## monoclinic C11H12O3 in P2_1, No. 4
r²SCAN+rVV10 results
calculated band gap: 3.93 eV

## tetragonal MoPdNi2Ge2 in P4mm, No. 99, +3.6% shear, axes [110] and [001]
r2SCAN results
calculated band gap: 0.00 eV

## tetragonal AcCdPO in P4/nmm, No. 129
HSE06 results
calculated band gap: 2.00 eV

## rhombohedral Cu3Fe3Se8 in R-3m, No. 166
r2SCAN results
calculated band gap: 0.00 eV

## tetragonal NiCuAl4 in P4/mmm, No. 123
r2SCAN results
calculated band gap: 0.00 eV

## triclinic ZnGe2(NH3)2(CH3)2SeS3 in P1, No. 1
GW (G₀W₀@r²SCAN) results
calculated band gap: 4.09 eV

## Li2PtH6 in Fm-3m, (111) surface, 3.8 Å film
HISS results
calculated band gap: 5.36 eV

## tetragonal W2ZnSi3 in P4mm, No. 99
HSE03 results
calculated band gap: 0.00 eV

## Ba4AuZn in P4/mmm
r²SCAN+rVV10 results
calculated band gap: 0.00 eV

## trigonal W3MoSi2C6 in P3m1, No. 156
LDA results
calculated band gap: 0.00 eV

## tetragonal FePd6Te in P4/mmm, No. 123
HSE06 results
calculated band gap: 0.00 eV

## triclinic Lu2Ge2O7 (lutetium pyrogermanate) in P-1, No. 2
HSE06 results
calculated band gap: 5.31 eV

## hexagonal NaAlAsH in P6_3mc, No. 186, uniaxial strain ε = +1% along [11-20]
GW (G₀W₀@r²SCAN) results
calculated band gap: 3.12 eV

## monoclinic HfPtS3Se in Pm, No. 6, 2D slab, 2 monolayers
HSE06+D3 results
calculated band gap: 1.37 eV

## trigonal Nb3CoNi2Si3 in P3m1, No. 156, biaxial ε∥ = +0.5%, (0001) plane
v2-sregTM results
calculated band gap: 0.00 eV

## monoclinic LaSmTa2O8 in P2_1, No. 4
HSE06 results
remark: 4f levels left out
calculated band gap: 5.17 eV